Calculated properties

3R-WS2 [R3m], sheet, 4 layers by PBE+D3(BJ) → cleavage energy Ecl 0.59 J/m2
Mg6RhO8 [Fm-3m] by r²SCAN → calculated density 4.17 g/cc, E_hull (compound itself excluded from the hull) 29 meV atom⁻¹, cohesive energy 5.10 eV atom⁻¹